Formula; Space group; Case; measured; Method; Result
Be5Te3Se2; I-4m2; (001) surface, ending in half a plane of Be over Se, Be and Te, from the bulk band edges; -; HSE; surface electron affinity χ 2.98 eV
In6B; C2/m; -; -; r²SCAN; average volume per atom 23.9 Å³ per atom
Cs2LiBi; Cmcm; -; -; r²SCAN+rVV10; "hole effective mass along c 2.2 m_0; mh* along a 4.8 m_0; hole mass along the b-axis 7.1 m_0"
Sc2Mn3Ru; P6_3/mmc; -; -; r²SCAN; "unscreened Drude plasma frequency ħω_p 1.67 eV; energy of the lowest plasmon mode 9.40 eV; quasi-static Q_LSPR (−ε1/ε2) at 633 nm 0.08; solar absorptance αs (opaque) 42 %; luminous transmittance of a 10 nm thick film 21 %; avg. Im ε_inter for λ from 800 to 2500 nm 45"
K2CuPbN6O12; Fmmm; -; -; PBEsol+DMFT; "largest long-lived d-shell local moment in the paramagnetic state 0.759 Bohr magnetons; largest instantaneous d-shell magnetic moment 0.907 Bohr magnetons"
Cu2RhO2F; C2/m; -; -; r²SCAN; formation enthalpy -0.93 eV/atom
Mg5Si3; I4/mcm; -; -; r²SCAN; "plasma frequency ωp 3.28 eV; r.m.s. Fermi speed 5.28 ×10⁵ m/s; ρ0 × λ 26.0 ×10⁻¹⁶ Ω m²; min. plasma freq. 2.39 eV; largest principal plasma frequency 3.65 eV; resistivity scaling figure of merit ρλ for the best axis 21.6 ×10⁻¹⁶ Ω m²"
Ba2VF8; C2/m; -; -; r²SCAN+U; "mh at 8° to the (001) plane normal 8.6 m_0; hole effective mass at 8° from the a axis 11 m_0"
CaAuSb; P6_3/mmc; -; -; r²SCAN; "EFG tensor eigenvalue Vzz for Ca 0.25 ×10²¹ V/m²; EFG asymmetry (Ca) 0.00; Ca quadrupolar coupling magnitude 0.247 MHz; frequency of the uppermost Ca NQR line 0.053 MHz; EFG tensor eigenvalue Vzz for Sb -21.8 ×10²¹ V/m²; EFG asymmetry (Sb) 0.00"
C9H17NO4; P2_1; -; -; r²SCAN+rVV10; "n(N 2p) per atom summed over filled states 3.4; band center ε_2p − E_VBM of occupied N states -4.00 eV"
stannite Cu2ZnGeS4; I-42m; -; Cu2ZnGeS4 (phase not stated): electronic permittivity = 6.3 (Sellmeier extrapolation to infinite wavelength, spectroscopic ellipsometry); r²SCAN; "temperature derivative of the energy gap at 300 K -0.28 meV/K; band gap ZPR -89 meV; total bandgap shift (zero-point + thermal) at 300 K -133 meV; temperature-induced bandgap shift from 0 K to 300 K -44 meV; mean ε∞ 8.10"
S; Cmcm; -; -; r²SCAN; hole effective mass mh* harmonically averaged over directions 1.447 m_0